First-principles data

At the GFN1-xTB (tight binding) level, Ag3Br4Cu [Pm-3m] shows a unit cell volume of 191.4 Å³ and a number of formula units Z of 1.
According to DFT-r2SCAN, N3NaY3 [P4/mmm] has a volume of the conventional unit cell (Z = 1) of 119.6 Å³ and a volume per atom of 17.08 Å³.
According to DFT-PBEsol, SnGeSe4 [P-42c] has a unit cell volume of 338.2 Å³, a number of formula units Z of 2 and a volume per atom of 28.19 Å³.
According to DFT-PBEsol, AuSb4 [C2/c] has a unit cell volume of 529.2 Å³ and a number of atoms in the cell of 20.
At the DFT-r2SCAN level, Zn2SeTe [P-4m2] shows a conventional cell volume of 102.3 Å³ and a number of atoms in the cell of 4.
According to PET-MAD-S 1.6 (machine-learned potential), Cd5MgS4Te2 [P1] has a unit cell volume of 334.2 Å³, a number of atoms in the cell of 12 and a volume per atom of 27.85 Å³.
At the DFT-r2SCAN level, SiTaZr [Pnma] shows a conventional cell volume (12 atoms) of 215.2 Å³.
According to DFT-r2SCAN, Au2Sc3Zn4 [C2/m] has a volume of the unit cell of 316.1 Å³ and a number of formula units Z of 2.
According to r2SCAN+rVV10, O8P2SrZr [P-1] has a unit cell volume (Z = 2) of 307.4 Å³.
At the DFT-r2SCAN level, antiperovskite NTi3Tl shows a unit cell volume of 74.55 Å³, a number of formula units Z of 1 and a volume per atom of 14.91 Å³.
According to r2SCAN+rVV10, S4Y2Zn [Pnma] has a cell volume (Z = 4) of 665.3 Å³.
According to DFT-PBEsol, B2NbV [P-1] has a volume of the unit cell (16 atoms) of 161.8 Å³.
According to SevenNet-0 (machine-learned potential), GeMgSe4Zn [C2/m] has a conventional cell volume (Z = 4) of 696.4 Å³.
According to r2SCAN+rVV10, K2Ni(NO3)4 [Cc] has a unit cell volume (Z = 4) of 1013 Å³.
At the DFT-HSE06 level, Pd3V [Fmmm] (remark: doubtful) shows a volume of the conventional unit cell (16 atoms) of 239.6 Å³ and a volume per atom of 14.98 Å³.
At the DFT-PBEsol level, AgLuSe3Sr [Cmcm] shows a volume of the conventional unit cell (Z = 4) of 578.3 Å³.